Q: What does r2SCAN give for Cr4MnAgS8 in F-43m, #216?
A: The Vzz at the Ag nucleus is 0.00 ×10²¹ V/m², the Vzz at the Mn nucleus is 0.00 ×10²¹ V/m², the Vzz at the Cr nucleus is -1.03 ×10²¹ V/m², the chromium electric field gradient (EFG) asymmetry parameter is 0.00, the modulus of the chromium nuclear quadrupole coupling e²Qq/h is 3.74 MHz and the highest ν_NQR(Cr) is 1.87 MHz.

Task: estimate the r²SCAN+rVV10 result for Pb(XeF2)3(AsF6)2 in C2/m.
Answer: Vzz at the Pb nucleus 4.06 ×10²¹ V/m² and lead electric field gradient (EFG) asymmetry parameter 0.01

Task: estimate the r²SCAN+rVV10 result for Tl3AsPo3 in R3m, #160.
Answer: Vzz at the Po nucleus 115 ×10²¹ V/m² and polonium electric field gradient (EFG) asymmetry parameter 0.01

Task: estimate the r²SCAN+rVV10 result for TlK2BSe3 in P21/m, #11.
Answer: Vzz at the K nucleus -1.07 ×10²¹ V/m², potassium electric field gradient (EFG) asymmetry parameter 0.82, modulus of the potassium nuclear quadrupole coupling e²Qq/h 1.55 MHz, highest ν_NQR(K) 0.860 MHz, Vzz at the Tl nucleus -17.1 ×10²¹ V/m² and thallium electric field gradient (EFG) asymmetry parameter 0.74

Task: estimate the r2SCAN result for Al3IrHf3Si2 in P-62m, #189.
Answer: Vzz at the Hf nucleus 10.8 ×10²¹ V/m², modulus of the hafnium nuclear quadrupole coupling e²Qq/h 881 MHz, highest ν_NQR(Hf) 188 MHz, Vzz at the Al nucleus -2.09 ×10²¹ V/m² and aluminum electric field gradient (EFG) asymmetry parameter 0.68

Task: estimate the r²SCAN+U result for Fe7MnCa2Sr6O24 in Cmm2, #35.
Answer: Vzz at the Ca nucleus -0.27 ×10²¹ V/m², calcium electric field gradient (EFG) asymmetry parameter 0.27, modulus of the calcium nuclear quadrupole coupling e²Qq/h 0.262 MHz, highest ν_NQR(Ca) 0.056 MHz, Vzz at the Mn nucleus 0.13 ×10²¹ V/m² and manganese electric field gradient (EFG) asymmetry parameter 0.61

Task: estimate the r2SCAN result for CsB5O8 in Pnma, #62.
Answer: Vzz at the Cs nucleus 2.56 ×10²¹ V/m², cesium electric field gradient (EFG) asymmetry parameter 0.58, modulus of the cesium nuclear quadrupole coupling e²Qq/h 0.212 MHz and highest ν_NQR(Cs) 0.044 MHz

Q: What does r2SCAN give for GaHgTlF6 in P312, #149?
A: The Vzz at the F nucleus is -7.91 ×10²¹ V/m² and the fluorine electric field gradient (EFG) asymmetry parameter is 0.86.

Task: estimate the r2SCAN result for CdSrP4O12 in P21/c, #14.
Answer: Vzz at the Sr nucleus 6.32 ×10²¹ V/m², strontium electric field gradient (EFG) asymmetry parameter 0.41, modulus of the strontium nuclear quadrupole coupling e²Qq/h 46.6 MHz, highest ν_NQR(Sr) 7.66 MHz, Vzz at the Cd nucleus -5.81 ×10²¹ V/m² and cadmium electric field gradient (EFG) asymmetry parameter 0.49

Task: estimate the r2SCAN result for Ga2Pd3NiLa2 in P3m1, #156.
Answer: Vzz at the Ni nucleus 4.30 ×10²¹ V/m², nickel electric field gradient (EFG) asymmetry parameter 0.00, modulus of the nickel nuclear quadrupole coupling e²Qq/h 16.9 MHz and highest ν_NQR(Ni) 8.43 MHz

Task: estimate the r2SCAN result for Ru2RhGa3 in P4/mmm.
Answer: Vzz at the Ru nucleus 0.85 ×10²¹ V/m², ruthenium electric field gradient (EFG) asymmetry parameter 0.00, modulus of the ruthenium nuclear quadrupole coupling e²Qq/h 9.47 MHz, highest ν_NQR(Ru) 2.84 MHz, Vzz at the Rh nucleus -1.27 ×10²¹ V/m² and rhodium electric field gradient (EFG) asymmetry parameter 0.00

Task: estimate the r²SCAN+rVV10 result for AgSr6N in C2/m, #12.
Answer: Vzz at the Ag nucleus 4.36 ×10²¹ V/m², silver electric field gradient (EFG) asymmetry parameter 0.40, Vzz at the N nucleus -0.27 ×10²¹ V/m², nitrogen electric field gradient (EFG) asymmetry parameter 0.58, modulus of the nitrogen nuclear quadrupole coupling e²Qq/h 0.133 MHz and highest ν_NQR(N) 0.119 MHz